Simulation summary

KNaMgSiS4 in No. 23
functional: HSE06
theoretical band gap: 4.38 eV

Cs2KZrOF5 in I4mm
functional: RS-DDH
theoretical band gap: 8.88 eV

Sr2O(SO4) in No. 12
functional: HSE06
theoretical band gap: 4.54 eV

Pt3Ga5Ge in No. 156
functional: r2SCAN
theoretical band gap: 0.00 eV